Calculated properties

## a-Ge44Se12Si21Te23
r2SCAN+rVV10 results
remark: a learned potential made the glass
dielectric constant (electronic part): 15.4
ε_static: 21.2

## a-Al0.89Nb0.11O1.61
r2SCAN+rVV10 results
remark: a learned potential made the glass
dielectric constant (electronic part): 3.10
ε_static: 9.97

## amorphous Si54Mg27B10Ca9 oxynitride with 23% N
r2SCAN+rVV10 results
remark: a learned potential made the glass
dielectric constant (electronic part): 2.84
ε_static: 7.89

## a-In0.51Ge0.26Si0.23O1.745
r2SCAN+rVV10 results
remark: a learned potential made the glass
dielectric constant (electronic part): 3.41
ε_static: 11.7

## amorphous Si51Ti25La18Zr6 oxide
r2SCAN+rVV10 results
remark: a learned potential made the glass
dielectric constant (electronic part): 3.26
ε_static: 11.7

## a-AlSiOxNy (Al:Si = 62:38, O:N = 50:50)
r2SCAN+rVV10 results
remark: a learned potential made the glass
dielectric constant (electronic part): 3.46
ε_static: 9.17

## amorphous Zr77Y23 oxide
r2SCAN+rVV10 results
remark: a learned potential made the glass
dielectric constant (electronic part): 4.49
ε_static: 22.5

## amorphous Al32Ge7Te61 oxide
r2SCAN+rVV10 results
remark: a learned potential made the glass
dielectric constant (electronic part): 3.73
ε_static: 14.7

## a-AlSiOxNy (Al:Si = 50:50, O:N = 90:10)
r2SCAN+rVV10 results
remark: a learned potential made the glass
dielectric constant (electronic part): 2.65
ε_static: 6.23

## a-Si0.74Ba0.15B0.11O1.795
r2SCAN+rVV10 results
remark: a learned potential made the glass
dielectric constant (electronic part): 2.36
ε_static: 5.69

## a-Sn0.8In0.14Si0.06O1.93
r2SCAN+rVV10 results
remark: a learned potential made the glass
dielectric constant (electronic part): 4.20
ε_static: 14.7

## amorphous La80Mg12Sr8 oxynitride with 6% N
r2SCAN+rVV10 results
remark: a learned potential made the glass
dielectric constant (electronic part): 4.32
ε_static: 25.3

## a-Ta0.39Ti0.33Zr0.28O2.195
r2SCAN+rVV10 results
remark: a learned potential made the glass
dielectric constant (electronic part): 4.87
ε_static: 23.6

## amorphous In49Sn39Si12 oxide
r2SCAN+rVV10 results
remark: a learned potential made the glass
dielectric constant (electronic part): 4.10
ε_static: 13.8

## a-Si0.62P0.3Y0.08O2.11
r2SCAN+rVV10 results
remark: a learned potential made the glass
dielectric constant (electronic part): 2.30
ε_static: 4.67